DFT (PBEsol) run on tetragonal Cs2Ir2Cu4P5 (space group I4/mmm, No. 139) finished: atomic volume = 19.6 A^3/atom
r2SCAN meta-GGA run on (130)-oriented orthorhombic Hf3Se surface (space group Cmcm, No. 63) finished: vacuum work function = 3.85 eV
HSE06 + spin-orbit coupling run on hexagonal delafossite CuScO2, p-type conduction finished: Seebeck coefficient at 600 K and a carrier concentration of 1e+18 cm⁻³ = 852 μV K⁻¹, Seebeck coefficient at 600 K and a carrier concentration of 1e+19 cm⁻³ = 654 μV K⁻¹, Seebeck coefficient at 600 K and a carrier concentration of 1e+20 cm⁻³ = 455 μV K⁻¹, Seebeck coefficient at 600 K and a carrier concentration of 1e+21 cm⁻³ = 256 μV K⁻¹
r2SCAN meta-GGA run on orthorhombic YSc3Pt2 (space group Pmc2_1, No. 26) finished: small-sphere absorption in water over the 400–700 nm range = 20 μm²/μm³, small-sphere absorption in water over the 700–1350 nm range = 6.5 μm²/μm³